crystal	space group	case	functional	remark	result
rhombohedral Ca3SiO5	R3m	Al on Si's site, site 3a at 0 0 0.66	r2SCAN with HSE06 band edges	further charges may be stable; The perfect crystal gains by a distortion that a defect or a carrier set off in another calculation, so it is probably unstable at 0 K, and these numbers are for the undistorted form	zero-phonon line for electron capture in charge state 0 3.41 eV; relaxation energy E_rel (electron capture, initial charge 0) 1.23 eV; average phonon energy for electron capture in charge state 0 57 meV; Huang–Rhys factor S (lower bound, electron capture, q = 0) 21.4; classical barrier for electron capture by multiphonon emission at a center of charge 0 0.97 eV; photoluminescence peak energy for radiative recombination of a conduction-band electron with the defect in charge state 0 2.18 eV
I-42d CuInSe2(110) on P-4m2 InGaAs2(100) [zincblende (110)]	-	-	r2SCAN+rVV10 with HSE06 band edges	not checked against measurements	VBO (CuInSe₂ relative to InGaAs₂) -0.31 eV; CBO (CuInSe₂ relative to InGaAs₂) -0.13 eV
hexagonal Sc₂PtAl₃	No. 194	-	DFT-r2SCAN	-	DOS at the Fermi level (SOC included) 0.62 per eV per atom; E_coh (SOC) 4.88 eV atom⁻¹
trigonal Zn₂InAsSe₂	No. 156	-	r2SCAN+rVV10	-	calculated density 5.41 g/cc; energy above the convex hull of competing phases 44 meV per atom; crystal binding energy relative to isolated atoms 3.04 eV atom⁻¹
SnSe2	R-3m	+3% uniaxial strain along [11-20], other dimensions held	r2SCAN+D3(BJ)	-	strain energy per atom 7.544 meV per atom; uniaxial stress (tension positive) 2.943 GPa
KScGeBr6	P-31c	-	r2SCAN+rVV10	-	m*_DOS (electrons) 29 m0; conduction band effective density of states N_c at 300 K 3.9e+21 cm⁻³; energy separation to the next conduction band 0.00 eV; valence-band hole effective mass 8.9 m0; hole density-of-states effective mass 15 m0; hole effective density of states (Nv) at 300 K 1.5e+21 cm⁻³
C14 ZrFe₂	No. 194	(101̄0) face	DFT-r2SCAN	-	surface energy σ 2.29 J/m^2
monoclinic In₄B	No. 10	-	DFT-r2SCAN	-	calculated density 6.83 g/cc; crystal binding energy relative to isolated atoms 3.09 eV atom⁻¹; D(E_F) 0.36 per eV per atom
tetragonal Ti₂Ru₅GeB₂	No. 127	-	DFT-HSE06	-	computed bandgap energy 0.00 eV
orthorhombic BaGdAgSe₂S	No. 63	-	r2SCAN+rVV10	-	electric field gradient V_zz at Gd 4.62 ×10²¹ V/m²; Gd quadrupolar asymmetry parameter η_Q 0.42; Gd quadrupolar coupling constant C_Q (absolute value) 142 MHz; highest-frequency Gd NQR line 73.0 MHz; electric field gradient V_zz at Se 10.3 ×10²¹ V/m²; Se quadrupolar asymmetry parameter η_Q 0.09
cubic HgAl₂	No. 225	-	vdW-DF	-	lowest zone-centre optic mode frequency (negative when imaginary) 186.7 cm^-1
CaMg2AgIn4	R-3m	-	DFT-r2SCAN	-	400–700 nm absorption cross section per volume of a sphere in water in the small-particle limit 12 μm²/μm³; 700–1350 nm absorption cross section per volume of a sphere in water in the small-particle limit 2.1 μm²/μm³
rhombohedral PbSnSSe	No. 160	at 1.5 GPa	r2SCANh	-	computed minimum direct energy gap 0.317 eV
CuPS3	P42/mnm	-	DFT-r2SCAN	-	d_NN(P–S) 2.02 Å; d_NN(Cu–S) 2.28 Å
K₀.₅Na₀.₅Ta₀.₅Sb₀.₅O₃–LaY₀.₅Al₀.₅O₃ heterointerface, strained to K₀.₅Na₀.₅Ta₀.₅Sb₀.₅O₃ (001)	-	-	a dielectric-dependent hybrid+SOC	this method failed a lab check: barrier for electrons	CBO (LaY0.5Al0.5O3 relative to K0.5Na0.5Ta0.5Sb0.5O3) 1.875 eV
rhombohedral K₃B₆O₁₀Br	No. 160	-	DFT-r2SCAN	-	ΔE_f -2.54 eV atom⁻¹
tetragonal TiAgGa	No. 129	-	DFT-PBEsol	-	lowest zone-centre optic mode frequency (negative when imaginary) 63.48 cm^-1; ab-plane electron-phonon resistivity at 300 K 40.47 μΩ-cm; phonon-induced electrical resistivity in the c direction at 300 K 69.79 μΩ-cm; total EPC strength λ 0.616; electron mean free path at 300 K 3.738 nm
rhombohedral Na₄PaNp₃N₈	No. 166	-	DFT-r2SCAN	-	orbital-resolved DOS at E_F for Pa 6d (eV⁻¹ per Pa atom) 0.029; orbital-resolved DOS at E_F for Pa 5f (eV⁻¹ per Pa atom) 0.090; orbital-resolved DOS at E_F for Np 6d (eV⁻¹ per Np atom) 0.056; orbital-resolved DOS at E_F for Np 5f (eV⁻¹ per Np atom) 0.57; orbital-resolved DOS at E_F for N 2p (eV⁻¹ per N atom) 0.039
orthorhombic Ni₄Pb₃Sn	No. 59	-	DFT-r2SCAN	-	G 45 GPa; elastic modulus (E) 118 GPa
monoclinic GaAlO₃	-	vacant O site (Va_O), Wyckoff 4i, at 0.5 0 0.24 in direct coordinates	r2SCAN with HSE06 band edges	further charges may be stable	zero-phonon line for electron capture in charge state +2 3.12 eV; relaxation energy E_rel (electron capture, initial charge +2) 2.77 eV; average phonon energy for electron capture in charge state +2 20 meV; Huang–Rhys factor S (lower bound, electron capture, q = +2) 141.2; classical barrier for electron capture by multiphonon emission at a center of charge +2 0.01 eV
tetragonal Zr₂TiSn	No. 123	119Sn Mössbauer spectrum	DFT-r2SCAN	-	δ_IS (Sn, rel. to CaSnO₃ or SnO₂) 1.50 mm/s; Sn Mössbauer ΔE_Q 0.18 mm/s; electric field gradient V_zz at Sn -2.15 ×10²¹ V/m²; Sn quadrupolar asymmetry parameter η_Q 0.00
A-type Pm₂O₃	-	holes	r2SCAN+SOC	-	Seebeck coefficient at 600 K and a carrier concentration of 1e+18 cm⁻³ 801 μV K⁻¹; Seebeck coefficient at 600 K and a carrier concentration of 1e+19 cm⁻³ 603 μV K⁻¹; Seebeck coefficient at 600 K and a carrier concentration of 1e+20 cm⁻³ 409 μV K⁻¹; Seebeck coefficient at 600 K and a carrier concentration of 1e+21 cm⁻³ 235 μV K⁻¹
tetragonal SrMgAu₂Zn	No. 119	-	DFT-r2SCAN	-	single-crystal elastic constant C11 77.4 GPa; single-crystal elastic constant C12 51.9 GPa; single-crystal elastic constant C13 55.2 GPa; single-crystal elastic constant C33 98.8 GPa; single-crystal elastic constant C44 25.3 GPa; single-crystal elastic constant C66 18.7 GPa
orthorhombic EuHgSnS₄	No. 40	-	r2SCAN+rVV10	-	volume per atom 25.0 Å³ per atom